Formula & Space group & Case & Theory & Remark & Result \\
\hline
cesium silver telluride (CsAgTe) & #129 & - & HSE06+D3 & - & net magnetic moment μ 0.00 Bohr magnetons per atom \\
Sr-Rh-Sn compound SrRh$_4$Sn$_2$ & #136 & - & DFT (r2SCAN) & - & main component V$_{zz}$ of the EFG tensor at Sr -2.65 ×10²¹ V/m²; Sr-site field-gradient asymmetry parameter 0.37; modulus of the strontium nuclear quadrupole coupling e²Qq/h 19.5 MHz; maximum strontium nuclear quadrupole resonance (NQR) frequency 3.22 MHz; main component V$_{zz}$ of the EFG tensor at Rh -2.55 ×10²¹ V/m²; Rh-site field-gradient asymmetry parameter 0.47 \\
rubidium barium plutonium chloride (RbBaPuCl$_6$) & #163 & - & r2SCAN+rVV10 & - & net magnetic moment μ 0.56 Bohr magnetons per atom \\
Po$_2$Te & #123 & - & DFT (r2SCAN) & - & net magnetic moment μ 0.00 Bohr magnetons per atom \\
Cs2KZrOH5 & I4mm & +1% uniaxial strain along [100], other dimensions held & hybrid DFT (HSE06) & - & computed lowest direct bandgap 3.764 eV \\
potassium strontium niobium oxide (K$_3$SrNb$_4$O$_{12}$) & #229 & - & DFT (r2SCAN) & - & volume per atom 12.8 Å³ per atom \\
Sr3Ca2Si2N6 & C2/c & electrons & r2SCAN + spin-orbit coupling & - & thermopower at 900 K for a doping level of 1e+18 cm⁻³ -542 μV K⁻¹; thermopower at 900 K for a doping level of 1e+19 cm⁻³ -345 μV K⁻¹; thermopower at 900 K for a doping level of 1e+20 cm⁻³ -163 μV K⁻¹; thermopower at 900 K for a doping level of 1e+21 cm⁻³ -58 μV K⁻¹ \\
yttrium hafnium boride (YHf$_2$B$_6$) & #191 & - & DFT (r2SCAN) & - & DOS(E$_F$) (with SOC) 0.16 per eV per atom; E$_{coh}$ (SOC) 6.82 eV per atom \\
TlCuZrS3 & Cmcm & - & r2SCAN shifted to the HSE06 gap & - & zero-frequency electronic refractive index 2.94; clamped-ion dielectric permittivity ε(∞) 8.63; refractive index at a wavelength of 589 nm 3.33; optical anisotropy Δn in the long-wavelength limit 0.258; birefringence at 589 nm 0.386; E$_{onset}$ (direct absorption, α = 1/μm) 1.73 eV \\
ZnCN2 & I-42d & Cu on Zn's site & hybrid DFT (HSE06) & - & (0/+) level relative to the valence band maximum 0.06 eV; donor ionization energy (0/+) 4.86 eV; acceptor ionization energy (−/0) 2.25 eV; (−/0) level's depth below the conduction band minimum 2.67 eV \\
erbium manganese germanide (ErMnGe) & #62 & - & DFT (r2SCAN) & - & modulus of the germanium nuclear quadrupole coupling e²Qq/h 23.1 MHz; maximum germanium nuclear quadrupole resonance (NQR) frequency 3.82 MHz \\
La-Au compound LaAu & #63 & (0 1 0) slab & DFT (r2SCAN) & on (010), with the saddle 0.04 eV below the gas & r2SCAN activation energy for NH$_3$ dissociation from the gas phase 0.00 eV \\